r2SCAN run on Ti3B4 (Immm) finished: temperature derivative of thermal pressure in the a direction at 300 K = 3.8 MPa/K, compressive thermal stress along b per unit temperature rise in a fixed cell at 300 K = 3.8 MPa/K, compressive thermal stress along c per unit temperature rise in a fixed cell at 300 K = 3.7 MPa/K
r2SCAN run on tetragonal chromium monoboride (I4_1/amd) finished: temperature derivative of thermal pressure in the a direction at 300 K = 5.2 MPa/K, compressive thermal stress along b per unit temperature rise in a fixed cell at 300 K = 5.2 MPa/K, compressive thermal stress along c per unit temperature rise in a fixed cell at 300 K = 4.3 MPa/K
r2SCAN run on YCo12B6 (R-3m) finished: temperature derivative of thermal pressure in the a direction at 300 K = 6.4 MPa/K, compressive thermal stress along b per unit temperature rise in a fixed cell at 300 K = 6.4 MPa/K, compressive thermal stress along c per unit temperature rise in a fixed cell at 300 K = 4.9 MPa/K
r2SCAN run on orthorhombic platinum monogermanide finished: temperature derivative of thermal pressure in the a direction at 300 K = 5.5 MPa/K, compressive thermal stress along b per unit temperature rise in a fixed cell at 300 K = 5.3 MPa/K, compressive thermal stress along c per unit temperature rise in a fixed cell at 300 K = 5.9 MPa/K